Computed values

## CoCa5O6 (C2/m, no. 12)
r2SCAN+U results
rms displacement along one axis at 0 K (Ca): 0.044 Å
rms displacement along one axis at 0 K (Co): 0.048 Å
rms displacement along one axis at 0 K (O): 0.058 Å

## UY2Sr3P6 (C2/m, no. 12)
r2SCAN+rVV10 results
rms displacement along one axis at 0 K (Sr): 0.041 Å
rms displacement along one axis at 0 K (Y): 0.038 Å
rms displacement along one axis at 0 K (U): 0.027 Å
rms displacement along one axis at 0 K (P): 0.050 Å

## SnAl2Sr3O9 (P-3m1, no. 164)
DFT-r2SCAN results
rms displacement along one axis at 0 K (Sr): 0.041 Å
rms displacement along one axis at 0 K (Al): 0.044 Å
rms displacement along one axis at 0 K (Sn): 0.028 Å
rms displacement along one axis at 0 K (O): 0.060 Å

## NaFeMo2O8 (C2/c)
r2SCAN+U results
rms displacement along one axis at 0 K (Na): 0.074 Å
rms displacement along one axis at 0 K (Fe): 0.042 Å
rms displacement along one axis at 0 K (Mo): 0.037 Å
rms displacement along one axis at 0 K (O): 0.066 Å